Calculations on a nickel disilicide (110)/monoclinic alumina(100) Schottky contact with r²SCAN+rVV10 with HSE06 band edges (remark: this method failed a lab check: a barrier's change between two metals on one substrate) yield an electron barrier of 3.43 eV and a hole barrier of 3.21 eV.

Calculations on LuAsP4 (P21/m) with r2SCAN meta-GGA yield a nearest neighbours (P–P) of 2.16 Å, a nearest neighbours (As–P) of 2.32 Å and a nearest neighbours (Lu–P) of 2.88 Å.

With r2SCAN meta-GGA, we obtain for RbLiSnCl6 (P312) a lowest optical phonon at the zone centre (negative if imaginary) of 49.87 cm⁻¹.

Calculations on a neutral Mn vacancy in MnRu2Ga3 (C2) with r2SCAN meta-GGA yield a change of the net moment by a vacancy of 3.9 μB.

With r2SCAN meta-GGA, we obtain for Zr3CoGa5 (P-62m) an absorption of a small sphere in water (400 to 700 nm) of 11 μm²/μm³ and an absorption of a small sphere in water (700 to 1350 nm) of 3.2 μm²/μm³.

With r2SCAN meta-GGA, we obtain for Sc2RhGa3 (P6_3/mmc) a magnetisation of 0.036 T and a spin polarisation at Fermi level of 31 %.

With r2SCAN meta-GGA, we obtain for LaMg2NbN4 (Pmn21) (at 600 K) a cubic forces at classical thermal displacements percent of harmonic of 21, a four phonon percent of heat carrying phonons scattering of 6 and a tunnelling percent of conductivity of 8.

Calculations on D022 vanadium trialuminide with r2SCAN meta-GGA yield a volume of 14 Å³ per atom.

With r2SCAN meta-GGA, we obtain for NiTi3S6 (P-31c) a nearest neighbours (Ni–S) of 2.40 Å and a nearest neighbours (Ti–S) of 2.41 Å.

With r²SCAN+U, we obtain for MnTiSb2O8 (Cmmm) a mean spins with what they induce (Mn) of 5 μB.

Calculations on Li2YbGdF8 (I-4) with r2SCAN meta-GGA (remark: doubtful) yield a hole mass (harmonic mean over directions) of 6.916 m_e.

With r2SCAN meta-GGA, we obtain for a neutral vacancy on the aluminum sublattice in HoFe4Al8 (I4/mmm) (8i site at (0.34, 0, 0), Al-rich conditions) a formation energy of 2.4 eV.

Calculations on marcasite-type osmium diantimonide with r2SCAN meta-GGA yield a bulk over shear modulus of 1.41, a longitudinal sound speed of 4.95 km/s, a transverse sound speed of 2.99 km/s, a mean sound speed of 3.30 km/s, a Debye temperature of 353 K and a minimum lattice thermal conductivity of 0.78 W/(m K).

Calculations on Gd2Fe3Si5 (P4/mnc) with r2SCAN meta-GGA yield a states at the Fermi level per eV per atom of its element (Gd 5d) of 0.19, a states at the Fermi level per eV per atom of its element (Gd 4f) of 0.021, a states at the Fermi level per eV per atom of its element (Fe 3d) of 0.45 and a states at the Fermi level per eV per atom of its element (Si 3p) of 0.088.

With r2SCAN meta-GGA, we obtain for Ca3Co4Si4 (I-43m) a mean Bader basin volume (Ca) of 13.0 Å³, a mean Bader basin volume (Co) of 15.1 Å³ and a mean Bader basin volume (Si) of 19.6 Å³.

Calculations on V3TeCl7 (P3m1) with r²SCAN+U+rVV10 yield a mean Bader charge (V) of 1.63 e, a mean Bader charge (Te) of -0.49 e and a mean Bader charge (Cl) of -0.63 e.

With HSE06 hybrid DFT, we obtain for a substitutional aluminum impurity at the zinc site in HgZn2Te3 (Cc) (at (0.0, 0.42, 0.0), Wyckoff 4a) a transition level above valence band (+1/0) of 1.44 eV and a transition level below conduction band (+1/0) of 0.00 eV.

With r2SCAN meta-GGA, we obtain for Rh3In4 (R-3m) a unscreened plasma energy of free electrons of 4.99 eV, a least unscreened plasma energy over polarisations of 4.05 eV, a lowest plasmon of 12.51 eV, a plasmonic quality −ε1/ε2 at 633 nm of 0.47, a sunlight absorbed by an opaque piece of 42 % and a daylight through a 10 nm film of 36 %.

With GGA-PBEsol, we obtain for Ti3AgAl4 (P2/m) a density of states within about 0.4 eV of the Fermi level of 0.729 states/eV per atom.

With r2SCAN meta-GGA, we obtain for LiNb2Pd (P4/nmm) a net magnetic moment of 0.0 μB per atom.

Calculations on K2GaSbBr6 (R3) with r²SCAN+rVV10 yield a calculated least direct gap of 1.07 eV and a calculated band gap with spin-orbit coupling of 0.79 eV.

Calculations on Cu2Mn2O7 (C2/c) with r²SCAN+U yield a volume of 12 Å³ per atom.

Calculations on NiTiMoO6 (P-1) with r²SCAN+U yield a net magnetic moment of 0.0 μB per atom.

Calculations on conduction-band electrons in AgAu3S2 (R-3m) with HSE06+SOC yield a highest power factor over relaxation time (with a coefficient of at least 100 microvolt per K, 300 K) of 2.8 ×10¹⁰ W/(m K² s) and a highest power factor over relaxation time (with a coefficient of at least 100 microvolt per K, 600 K) of 42 ×10¹⁰ W/(m K² s).

With TM, we obtain for TiV2Ge2 (P4/mbm) (remark: doubtful: it includes the strain energy of another functional's geometry) a formation energy of -0.5 eV per atom.

With r2SCAN meta-GGA, we obtain for the (110) orthorhombic zirconium molybdate surface (top layer O, then O, O and Mo, from the bulk band edges) a surface electron affinity of 5.7 eV.

Calculations on Ti2NiRu (P4/mmm) with r2SCAN meta-GGA yield a log moment slope with log volume of 2.27 and a hydrostatic bulk modulus of 193 GPa.

Calculations on Zr6CoPt2 (Amm2) with r2SCAN meta-GGA yield a mean Bader basin volume (Zr) of 16.7 Å³, a mean Bader basin volume (Co) of 20.7 Å³ and a mean Bader basin volume (Pt) of 28.1 Å³.

With GGA-PBEsol, we obtain for a substitutional copper impurity at the osmium site in osmium monosilicide (Pm-3m) (1 out of 16) a substitution energy of 1.9 eV.

Calculations on Ir2MoSi (P4/mmm) with r2SCAN meta-GGA yield a plasma frequency of 3.65 eV, a rms Fermi velocity of 5.43 ×10⁵ m/s, a resistivity times mean free path of 22.9 ×10⁻¹⁶ Ω m², a lowest plasma frequency of 3.46 eV, a highest plasma frequency of 4.01 eV and a resistivity times mean free path along best axis of 22.9 ×10⁻¹⁶ Ω m².

Calculations on Co2Pd3Ni3 (Pm) with EAM (force field) yield a lowest optical phonon at the zone centre (negative if imaginary) of 97.67 cm⁻¹.

With r2SCAN meta-GGA, we obtain for Ni8GaAs2 (C2/m) a quadrupole coupling size (As) of 37.0 MHz and a highest NQR line (As) of 19.8 MHz.